compound; space group; theory; electron effective mass [m_e]
BaBi2Te4; No. 166; LDA; 0.13
LiCr(PO4)(OH); No. 2; r²SCAN+U; 3.30
Cs4IrO5; No. 79; r²SCAN; 4.50
C28H26Cl6N4Pt; No. 2; r²SCAN+rVV10; 29.00